DFT results

compound	symmetry	case	method	remark	result
orthorhombic Sc11Ir4Al9	Cmmm	-	r2SCAN meta-GGA	-	DOS at the Fermi level 0.44 per eV per atom
monoclinic Tl3MoBr7	Cm	-	r2SCAN+U+rVV10	-	average Tl Bader charge 0.76 e; average Mo Bader charge 1.55 e; average Br Bader charge -0.55 e
tetragonal ordered Sc0.5In0.5N	P-4m2	+1.5% uniaxial strain along [001]	HSE06 hybrid DFT	-	calculated minimum direct energy gap 2.878 eV
orthorhombic EuCuCmTe3	Cmcm	-	r2SCAN+rVV10	-	μ_Eu 6.92 μ_B
Zr2Fe3Si	P63/mmc	(10-12) surface, ending in Zr over 2 Fe, Zr and Fe	r2SCAN meta-GGA	-	γ_surf 2.38 J/m2
rhombohedral Ba2CaSi2O6	R-3m	-	r2SCAN meta-GGA	has imaginary modes	high-frequency dielectric constant 3.24; refractive index n 1.80; optical anisotropy Δn 0.006; sub-gap reflectivity R 0.082; αe 18.5 Å³ per formula unit; maximum polar-mode LO frequency ωLO 989 cm-1
monoclinic Ca3Pd4Ga2	C2/m	-	r2SCAN meta-GGA	-	lightness in the CIE L*a*b* color space 80; redness (a*) 1; yellowness (b*) 8; colour coordinate C* (CIELAB) 8
tetragonal LiSr4Si4N8F	P4nc	-	r2SCAN meta-GGA	-	most intense Raman peak 235 cm-1; strongest Raman peak area as % of total spectral area 11; scattering efficiency of the strongest Raman line 20 ×10⁻⁹ per cm per sr; total Raman scattering efficiency 180 ×10⁻⁹ per cm per sr; average electronic dielectric constant 4.21
rhombohedral AgInTe2 (silver indium telluride)	R3m	-	MACE-MPA-0 (machine-learned potential)	-	lowest optical-branch frequency at the BZ center (negative for an imaginary mode) 23.49 cm-1
Mg4Rh2AlSi	P-6m2	-	r2SCAN meta-GGA	-	Im ε_inter at ħω = 0.5 eV 13; Im ε_inter at ħω = 0.75 eV 19; Im ε_inter at ħω = 1 eV 15; Im ε_inter at ħω = 1.25 eV 16; Im ε_inter at ħω = 1.5 eV 14; Im ε_inter at ħω = 2 eV 15
FeCo2Ga	Fm-3m	at 1.5 GPa	PBEsol+SOC	-	density of states N(E) averaged over approximately EF ± 0.2 eV 0.316 states/eV per atom; maximum atom-resolved spin moment 2.725 μ_B; highest atom-resolved orbital moment mL in absolute value 0.051 μ_B
orthorhombic ordered AlP0.5Sb0.5	Pmc2_1	-	r2SCAN+SOC	-	calculated electronic band gap 1.14 eV